Crystal; Symmetry; Functional; Result
orthorhombic Ba4SeTe3; Pmmm, orthorhombic; r2SCAN+rVV10; "rms displacement at 298 K (Se, a) 0.112 Å; rms displacement at 298 K (Se, b) 0.126 Å; rms displacement at 298 K (Se, c) 0.115 Å"
double perovskite La2O6TiZn; -; r2SCAN; "rms displacement at 298 K (La, a) 0.077 Å; rms displacement at 298 K (La, b) 0.079 Å; rms displacement at 298 K (La, c) 0.076 Å; rms displacement at 298 K (Zn, a) 0.074 Å; rms displacement at 298 K (Zn, b) 0.075 Å; rms displacement at 298 K (Zn, c) 0.076 Å"
1T-CrSe2; -; r2SCAN+rVV10; "rms displacement at 298 K (Cr, c) 0.108 Å; rms displacement at 298 K (Cr, perpendicular to c) 0.117 Å; rms displacement at 298 K (Se, c) 0.118 Å; rms displacement at 298 K (Se, perpendicular to c) 0.098 Å"
trigonal CrGdO6Te; P-31c, trigonal; r2SCAN+U; "rms displacement at 298 K (Gd, c) 0.061 Å; rms displacement at 298 K (Gd, perpendicular to c) 0.073 Å; rms displacement at 298 K (Cr, c) 0.069 Å; rms displacement at 298 K (Cr, perpendicular to c) 0.055 Å; rms displacement at 298 K (Te, c) 0.061 Å; rms displacement at 298 K (Te, perpendicular to c) 0.052 Å"
monoclinic LiLa2MoO6 (lithium lanthanum molybdenum oxide); P2_1/c, monoclinic; r2SCAN+U; "rms displacement at 298 K (Mo, a) 0.066 Å; rms displacement at 298 K (Mo, b) 0.072 Å; rms displacement at 298 K (Mo, c) 0.068 Å; rms displacement at 298 K (O, a) 0.091 Å; rms displacement at 298 K (O, b) 0.093 Å; rms displacement at 298 K (O, c) 0.092 Å"
orthorhombic Cd3S2Se; Fdd2, orthorhombic; r2SCAN+rVV10; "rms displacement at 298 K (Cd, a) 0.146 Å; rms displacement at 298 K (Cd, b) 0.140 Å; rms displacement at 298 K (Cd, c) 0.142 Å; rms displacement at 298 K (Se, a) 0.133 Å; rms displacement at 298 K (Se, b) 0.126 Å; rms displacement at 298 K (Se, c) 0.127 Å"
orthorhombic Zr3Fe2Si3 (zirconium iron silicide); Cmcm, orthorhombic; r2SCAN; "rms displacement at 298 K (Zr, a) 0.066 Å; rms displacement at 298 K (Zr, b) 0.066 Å; rms displacement at 298 K (Zr, c) 0.060 Å; rms displacement at 298 K (Fe, a) 0.071 Å; rms displacement at 298 K (Fe, b) 0.067 Å; rms displacement at 298 K (Fe, c) 0.066 Å"
Nb7Ni6 mu phase; -; r2SCAN; "rms displacement at 298 K (Nb, c) 0.065 Å; rms displacement at 298 K (Nb, perpendicular to c) 0.067 Å; rms displacement at 298 K (Ni, c) 0.073 Å; rms displacement at 298 K (Ni, perpendicular to c) 0.067 Å"
PdGaCrO6; P42nm; r2SCAN; "rms displacement at 298 K (O, c) 0.060 Å; rms displacement at 298 K (O, perpendicular to c) 0.073 Å"
monoclinic CFN2Y; P2_1/m, monoclinic; r2SCAN; "rms displacement at 298 K (N, a) 0.070 Å; rms displacement at 298 K (N, b) 0.093 Å; rms displacement at 298 K (N, c) 0.099 Å; rms displacement at 298 K (F, a) 0.096 Å; rms displacement at 298 K (F, b) 0.092 Å; rms displacement at 298 K (F, c) 0.085 Å"
K2Cu(CO3)2; Fdd2; r2SCAN; "rms displacement at 298 K (C, a) 0.104 Å; rms displacement at 298 K (C, b) 0.092 Å; rms displacement at 298 K (C, c) 0.158 Å; rms displacement at 298 K (O, a) 0.141 Å; rms displacement at 298 K (O, b) 0.116 Å; rms displacement at 298 K (O, c) 0.179 Å"
rhombohedral SrCa2V2O8 (strontium calcium vanadium oxide); R-3, rhombohedral; r2SCAN; "rms displacement at 298 K (O, c) 0.097 Å; rms displacement at 298 K (O, perpendicular to c) 0.118 Å"